Calculations on a body-centered cubic K(111)/hexagonal BN(0001) junction with r²SCAN+rVV10 (remark: this method failed a lab check: work of separation) yield a work of separation of 0.14 J/m².